First-principles data

CaHfO7Ti2 (P-1); HSE06; computed Eg^dir 4.66 eV; computed Eg (with SOC) 4.62 eV; computed smallest same-k valence-to-conduction gap with SOC 4.66 eV
Mg4S3Se2Zn (Cm); MACE-MPA-0 (machine-learned potential); polycrystalline shear modulus in the Voigt-Reuss-Hill approximation 20.01 GPa; VRH Young's modulus 53.44 GPa; Γ-point frequency of the computational cell's topmost phonon branch 335.4 1/cm; mixing energy relative to Zn5S3Se2 and Mg5S3Se2 in the Cm structure 11.40 meV/atom; Poisson's ratio (Hill) 0.336; longitudinal acoustic velocity (polycrystalline average) 5.310 km/s
CSe5Ti4 (C2/m); HSE06; computed energy band gap 0.00 eV
Cu3AuIn (Imma); r2SCAN; unscreened plasma energy of the conduction electrons 7.17 eV; smallest principal Drude plasma energy ħω_p 6.62 eV; lowest plasmon energy 11.12 eV; −ε′/ε″ (633 nm) 0.92; percentage of solar radiation absorbed by an opaque slab 24 %; daylight transmission at 10 nm thickness 34 %